Simulation summary

IrRu2Nb (space group P4/mmm, tetragonal) by DFT (PBEsol) → electronic density of states near the Fermi level (within about 0.2 eV) 0.909 states/eV per atom, ⟨v_F⟩ 4.845 10⁵ m/s, Voigt–Reuss–Hill shear modulus 166.9 GPa, Young's modulus (Voigt–Reuss–Hill average) 425.2 GPa, elastic stiffness coefficient c11 461.8 GPa, elastic stiffness coefficient c12 241.3 GPa
Cu3Sb2P4 (space group P-43m) by r²SCAN+rVV10 → electronic density of states near the Fermi level (within about 0.2 eV) 0.513 states/eV per atom